DFT results

| Crystal | Symmetry | Method | Remark | Result |
|---|---|---|---|---|
| Pd2NiSn | P4/mmm | SevenNet-l3i5 (machine-learned potential) | - | volume of the unit cell (4 atoms) 62.20 Å³ |
| U3GeSi4 | Amm2 | r²SCAN | - | volume of the unit cell (Z = 2) 320.0 Å³; volume per atom 20.00 Å³ |
| Ti$_6$InGe (titanium indium germanide) | P$\bar{6}$m2 | DFT-LDA | - | volume of the unit cell (Z = 1) 127.8 Å³; volume per atom 15.98 Å³ |
| Pb3HgS4 | P4/mmm | PET-MAD-S 1.6 (machine-learned potential) | - | volume of the unit cell (8 atoms) 203.9 Å³ |
| InAl$_2$N$_3$ (indium aluminum nitride) | Cc | PET-OMat-S (machine-learned potential) | - | volume of the unit cell 292.9 Å³; number of formula units Z 4 |
| Lu$_4$Bi$_3$P (lutetium bismuth phosphide) | Pm$\bar{3}$m | GGA-PBE | doubtful | volume of the unit cell 223.6 Å³; number of atoms in the cell 8 |
| AuGeN | P2$_1$/m | r²SCAN | - | volume of the unit cell 1085 Å³; number of atoms in the cell 72; volume per atom 15.07 Å³ |
| TiTa$_5$NiPt intermetallic | Pmm2 | SevenNet-0 (machine-learned potential) | - | volume of the unit cell (8 atoms) 135.3 Å³ |